tetragonal ZnCd<sub>2</sub>Se<sub>2</sub>Te (space group #119) was studied in B1WC, where its computed direct band gap equals 1.394 eV.
Within DFT-r2SCAN, cubic Cr<sub>2</sub>MnSe<sub>2</sub>S<sub>2</sub> (space group #216) is found to have a site-averaged Cr spin moment (incl. induced contributions) of 3 μB.
the I-42d CuBS<sub>2</sub>(101)/Pnma CaTiO<sub>3</sub>(100) interface was studied in r2SCAN+rVV10, where its work of separation W<sub>sep</sub> equals 1.06 J m⁻², its shortest interatomic distance across the interface equals 1.33 Å and its interface dipole barrier equals 1.55 eV.
tetragonal In<sub>2</sub>ZnPd<sub>9</sub> (space group #123) was studied in DFT-r2SCAN, where its ħω_p (intraband, unscreened) equals 5.05 eV, its lowest principal unscreened plasma frequency equals 4.91 eV, its quasi-static Q<sub>LSPR</sub> (−ε<sub>1</sub>/ε<sub>2</sub>) at 633 nm equals 0.42, its solar absorptance α<sub>s</sub> (opaque) equals 35 %, its visible transmittance T<sub>vis</sub> at a film thickness of 10 nm equals 21 % and its width of the photon-energy range with hyperbolic dispersion equals 0.00 eV.
Within r2SCAN with HSE06 band edges, chlorine incorporated on the oxygen sublattice in rhombohedral Zr<sub>7</sub>Ba<sub>2</sub>O<sub>16</sub> (space group #148) (site 18f at 0.01 0.27 0.96, in the growth that favours it most) (remark: further charges may be stable) is found to have a defect formation energy at the valence band maximum (q = +1) of -1.56 eV and a defect formation energy at the valence band maximum (q = 0) of 3.10 eV.
triclinic ordered Cs<sub>0.5</sub>Li<sub>3.5</sub>P<sub>2</sub>O<sub>7</sub> (space group #2) was studied in DFT-r2SCAN, where its energy above the convex hull equals 1 meV per atom, its crystal binding energy relative to isolated atoms equals 5.04 eV per atom and its mass density equals 2.81 g/cc.
Within PET-OMAD-S (machine-learned potential), trigonal Pb<sub>2</sub>BeSSe<sub>2</sub> (space group #164) is found to have a c<sub>11</sub> of 55.04 GPa, a c<sub>12</sub> of 75.71 GPa, a c<sub>13</sub> of 48.23 GPa, a c<sub>33</sub> of 119.2 GPa and a c<sub>44</sub> of 30.87 GPa.
rhombohedral TmNd<sub>3</sub>O<sub>6</sub> (space group #148) was studied in DFT-r2SCAN, where its V/N equals 16.4 Å³ per atom.
tetragonal ZnBa<sub>2</sub>N<sub>2</sub> (space group #139) was studied in phonons at Γ and the response to a field (r2SCAN), where its static dielectric constant used in AMSET equals 28.6 and its effective energy of the polar optical phonons equals 35 meV.
Within r2SCAN with HSE06 band edges, a native vanadium interstitial in orthorhombic VInO<sub>4</sub> (space group #63) (in the growth that favours it most) is found to have a midgap formation energy of 0.93 eV.
Within DFT-r2SCAN, Mg3ScO4 (space group Pm-3m) is found to have a reflectivity difference ΔR between polarisations at λ = 633 nm of 0 points, a ⟨ε<sub>2</sub>^inter⟩ (λ = 800–2500 nm) of 0.2, an average 700–1350 nm optical absorption per particle volume for a small spherical nanoparticle in water of 61.6 μm² per μm³ and an average 400–700 nm optical absorption per particle volume for a small spherical nanoparticle in water of 5.2 μm² per μm³.
the rhombohedral NiCoLa<sub>2</sub>O<sub>6</sub> (11-20) surface (space group #148) (5.4 Å film) was studied in DFT-r2SCAN, where its workfunction equals 5.01 eV.
Within DFT-PBEsol, CuAu-ordered GaP<sub>0.5</sub>As<sub>0.5</sub> is found to have a V/N of 21.3 Å³ per atom.
tetragonal Pd<sub>4</sub>SrSbAs<sub>2</sub> (space group #123) was studied in DFT-r2SCAN, where its bulk modulus B<sub>0</sub> equals 104 GPa.
an Ag<sub>3</sub>In contact on Ge(110) was studied in DFT-r2SCAN, where its specific interfacial energy equals 0.69 J m⁻².
Within r2SCAN with HSE06 band edges, thulium incorporated on the tellurium sublattice in monoclinic Zn<sub>2</sub>MoO<sub>7</sub>Te (space group #4) (in the growth that favours it most) is found to have a midgap formation energy of 2.97 eV.